Calculated properties

Sr2Ga3Ge [Pmm2] / DFT (r2SCAN) / wavelength (dip in reflectance) 430 nm / reflectance (dip in reflectance) 40 %
BeSiSb2 [I-42d], hole carriers / HSE06 with spin–orbit coupling / Seebeck coefficient at 900 K (doping 1e+18 per cm³) 396 μV/K / Seebeck coefficient at 900 K (doping 1e+19 per cm³) 361 μV/K / Seebeck coefficient at 900 K (doping 1e+20 per cm³) 186 μV/K
Li2IrCl6 (lithium hexachloroiridate(IV)) [R-3], isolated sheet, 2-layer-thick film / vdW-DF / density of states within about 0.2 eV of the Fermi level 0.855 states/eV per atom
h-boron nitride [P63/mmc], -1.5% isotropic strain within the (0001) plane / r2SCAN+rVV10 / mean electron mass 0.54 electron masses
Bi4InTl3Ba4 [Cm] / DFT-PBEsol (remark: without LO-TO splitting) / top optical phonon 112 cm⁻¹
Ga6YLa5 [Cmmm] / DFT (r2SCAN) / energy of formation -0.62 eV per atom
chalcopyrite-type LiPN2 / TASK / calculated excess of the least direct gap over the band gap in TASK 0.90 eV
Gd2BaCl8 [C2/m] / r2SCAN+rVV10 / effective density of valence states at 300 K 2.2e+20 per cm³ / distance to the next valence band of its spin 0.09 eV / distance to the valence top of the other spin 0.03 eV
SnS2O6F2 [P21/c] / r2SCAN+rVV10 / energy of formation -1.61 eV per atom
Zn3Au2IrY3 [P-62m] / DFT (r2SCAN) / plasma frequency 3.80 eV / rms Fermi velocity 3.78 ×10⁵ m/s / resistivity times mean free path 14.1 ×10⁻¹⁶ Ω m² / lowest plasma frequency 3.12 eV / highest plasma frequency 4.89 eV / resistivity times mean free path along best axis 8.96 ×10⁻¹⁶ Ω m²
VK6P4 [P63mc] / hybrid DFT (HSE06) / calculated band gap 0.00 eV
ferroelectric lithium niobate [R3c], calculated at 300 K / DFT (r2SCAN) / lattice thermal conductivity (a) 4.1 W/(m K) / lattice thermal conductivity (b) 4.1 W/(m K) / lattice thermal conductivity (c) 5.5 W/(m K) [experiment: thermal conductivity = 4.5 W/(m K) (single crystal, in the basal plane, 300 K), thermal conductivity = 4.4 W/(m K) (single crystal, along c, 300 K)]